Sm2HfN3 (10-12) (P-3m1) | r2SCAN meta-GGA (remark: on (10−12), N next to Hf, H to Hf and N) | barrier to splitting adsorbed NH3 in r2SCAN 0.44 eV | transition-state energy for splitting NH3 in r2SCAN -0.32 eV